{"formula": "gold(III) oxide (100) [Fdd2]/silica(110) [I-42d] interface", "xc": "r2SCAN+rVV10", "smallest cross-interface atomic separation [Å]": 1.63}
{"formula": "P4/mmm MnPt(110) on P63mc ZnS(10-10) [4H polytype]", "xc": "r2SCAN+rVV10", "smallest cross-interface atomic separation [Å]": 2.48, "interfacial dipole energy [eV]": -0.44}
{"formula": "TmMg(100) [Pm-3m]/AlGaN₂(100) [Pmc2₁] [wurtzite (11-20)] interface", "xc": "r2SCAN+rVV10", "smallest cross-interface atomic separation [Å]": 2.11, "interfacial dipole energy [eV]": -1.54}
{"formula": "SiC₂N₄(100) [Pn-3m]/Ba₃In₂O₆(001) [I4/mmm] interface", "xc": "r2SCAN+rVV10", "smallest cross-interface atomic separation [Å]": 1.61}
{"formula": "platinum(111) [Fm-3m]/molybdenum ditelluride (0001) [P6₃/mmc] interface, coincidence cell 2", "xc": "r2SCAN+rVV10", "smallest cross-interface atomic separation [Å]": 2.57, "interfacial dipole energy [eV]": 1.41}
{"formula": "Ta₃AlC₂(0001) [P6₃/mmc]/molybdenum disulfide (0001) [R3m] interface", "xc": "r2SCAN+rVV10", "smallest cross-interface atomic separation [Å]": 2.49, "interfacial dipole energy [eV]": 0.18}
{"formula": "Ti₂GaC(0001) [P6₃/mmc]/zirconia(100) [Pca2₁] interface", "xc": "r2SCAN+rVV10", "smallest cross-interface atomic separation [Å]": 2.03, "interfacial dipole energy [eV]": 0.93}
{"formula": "Sr₃SnO(111) [Pm-3m]/bismuth phosphate (0001) [P3₁21] interface", "xc": "r2SCAN+rVV10", "smallest cross-interface atomic separation [Å]": 2.42, "interfacial dipole energy [eV]": -1.90}
{"formula": "copper(I) iodide (100) [F-43m]/silicon(100) [Fd-3m] interface", "xc": "r2SCAN+rVV10", "smallest cross-interface atomic separation [Å]": 2.26, "interfacial dipole energy [eV]": 0.631}
{"formula": "gold(111) [Fm-3m]/Pd₁₆S₇(110) [I-43m] interface", "xc": "r2SCAN+rVV10", "smallest cross-interface atomic separation [Å]": 2.58}
{"formula": "Cu₃VS₄(100) [P-43m]/AlGaN₂(100) [Pmc2₁] [wurtzite (11-20)] interface", "xc": "r2SCAN+rVV10", "smallest cross-interface atomic separation [Å]": 1.88}
{"formula": "calcium hydride iodide (001) [P4/nmm]/carbon(100) [Fd-3m] interface", "xc": "r2SCAN+rVV10", "smallest cross-interface atomic separation [Å]": 3.30}